Computed values

r2SCAN+rVV10 predicts that Mn₄GaSe₄S₄ in F-43m, No. 216 has a unit-cell volume of 1055 Å³ and a number of formula units Z of 4.
r2SCAN+rVV10 gives Ba₂SbCl in P2₁/c, No. 14 a unit-cell volume (16 atoms) of 625.8 Å³.
rev-vdW-DF2 gives Pb₄Sb₂S₅Te₂ in R-3m, No. 166 a unit-cell volume (hexagonal axes) of 1083 Å³, a number of atoms in the cell of 39 and a volume per atom of 27.77 Å³.
BEEF-vdW gives Hf₂SnSb₃ in P-4m2, No. 115 a unit-cell volume of 145.8 Å³, a number of formula units Z of 1 and a volume per atom of 24.30 Å³.
r2SCANh predicts that ilmenite silver bismuthate has a unit-cell volume (hexagonal axes) of 441.0 Å³ and a number of formula units Z of 6.
AM05 predicts that Ga₅P₄As in Cm, No. 8 has a unit-cell volume of 420.4 Å³ and a number of atoms in the cell of 20.
PET-MAD-S 1.6 (machine-learned potential) gives YScIn₂N₄ in I-4m2, No. 119 a unit-cell volume of 205.1 Å³ and a number of atoms in the cell of 16.
PBEsol gives CdZnIn₄O₈ in F-43m, No. 216 a unit-cell volume of 748.1 Å³ and a number of formula units Z of 4.
PBEsol gives stannite copper cadmium tin selenide a unit-cell volume of 383.9 Å³ and a number of atoms in the cell of 16.
PBEsol gives Pt₄GeTe₅ in R-3m, No. 166 a unit-cell volume (hexagonal axes, 30 atoms) of 645.2 Å³ and a volume per atom of 21.51 Å³.
vdW-DF-cx gives Sn5Se6 in R-3m a unit-cell volume (hexagonal axes, 33 atoms) of 885.9 Å³.
PET-OMat-S (machine-learned potential) gives Y₅AlN₆ in P-6m2, No. 187 a unit-cell volume (Z = 1) of 195.6 Å³ and a volume per atom of 16.30 Å³.
r²SCAN predicts that Mg₅Pt₆Zn in Immm, No. 71 has a unit-cell volume of 365.0 Å³ and a number of atoms in the cell of 24.
BEEF-vdW gives Y₂PtIn in P4/mmm, No. 123 a unit-cell volume (Z = 1) of 97.26 Å³ and a volume per atom of 24.32 Å³.
r²SCAN gives KBaTaO4 in I4mm a unit-cell volume (Z = 2) of 217.8 Å³.
r²SCAN predicts that CaHfGe₂ in R-3m, No. 166 has a unit-cell volume (hexagonal axes) of 282.7 Å³, a number of atoms in the cell of 12 and a volume per atom of 23.56 Å³.
r²SCAN gives Sc₂InAlO₆ in P-6m2, No. 187 a unit-cell volume of 117.6 Å³ and a number of atoms in the cell of 10.
PBEsol gives Al₄N₂AsSb in P3m1, No. 156 a unit-cell volume of 126.8 Å³ and a number of formula units Z of 1.
r2SCAN+rVV10 gives GeIn₄STe₆ in P-3m1, No. 164 a unit-cell volume of 352.8 Å³ and a number of formula units Z of 1.
PET-OMAD-S (machine-learned potential) gives CsRb3Cl8 in Cm a unit-cell volume of 841.1 Å³ and a number of formula units Z of 2.
PET-OMAD-S (machine-learned potential) predicts that RbCuTiN2 in P-4m2 has a unit-cell volume of 81.37 Å³, a number of atoms in the cell of 5 and a volume per atom of 16.27 Å³.
vdW-DF-C09 gives Ge₅SiN₈ in Pm, No. 6 a unit-cell volume of 172.3 Å³ and a number of formula units Z of 1.
PBEsol gives Sr₄Ir₂NiPtGa₈ in Cm, No. 8 a unit-cell volume of 661.5 Å³, a number of formula units Z of 2 and a volume per atom of 20.67 Å³.
PET-MAD-S 1.6 (machine-learned potential) predicts that SnGe₈Pb₃ in Pmm2, No. 25 has a unit-cell volume of 341.6 Å³, a number of atoms in the cell of 12 and a volume per atom of 28.47 Å³.